- Fe2Pt (Immm): r2SCAN m(Fe) 3.13 μ_B, m(Pt) 0.44 μ_B
- tetragonal Cu2Ti3W (P4/mmm, no. 123): r2SCAN DOS at EF with SOC 0.74 per eV per atom, E_coh with spin-orbit coupling 4.93 eV atom⁻¹